crystal, space group, functional, remark, result
a-Ge35Si8S57, -, a learned potential, -, mass density ρm 2.975 g cm⁻³; number density 39.000 atoms/nm³; ⟨r⟩ 2.794
tetragonal HfBiSb, P4/nmm, r2SCAN+rVV10, -, shear modulus 40 GPa; E 104 GPa
trigonal Nb3Mn5Co3Al, P3m1, r²SCAN, "metallic, and in good metals electrons carry most of the heat", K/μ 1.55; longitudinal wave speed cL 5.79 km/s; S-wave velocity VS 3.41 km/s; mean sound speed 3.78 km/s; Debye temperature θD 475 K; minimum phonon thermal conductivity 1.3 W/(m K)
"NbPd3(001) [I4/mmm]/Cu(100) [Fm-3m] junction, coincidence cell 2", -, r2SCAN+rVV10, -, interfacial work of separation 3.52 J m⁻²; minimum atom–atom distance between film and substrate 2.45 Å; contact potential across the interface 0.213 eV
amorphous Hf42Si24Zr23Al11 oxide, -, r2SCAN+rVV10, a learned potential made the glass; this method failed its lab check; its conductivities tend to be low, harmonic (Allen-Feldman) thermal conductivity at 600 K 0.913 W/(m K)
orthorhombic CoPtSi2, Pmc2_1, vdW-DF-C09, -, D(E) averaged from about 0.2 eV below to about 0.2 eV above EF 0.255 states/eV per atom
orthorhombic Ca3In2Bi4, Pnnm, r2SCAN+rVV10, -, centroid of the occupied Bi 6p PDOS (EF = 0) -2.26 eV
rhombohedral Co3Se8, R-3, HSE, -, calculated bandgap Eg for a single spin orientation 1.59 eV